First-principles data

wurtzite GaN in P63mc, B on Ga's site next to Ge on Ga's site | HSE06 hybrid DFT | binding energy (positive if they attract) (B_Ga(0) + Ge_Ga(+1) → B_Ga–Ge_Ga(+1)) -0.03 eV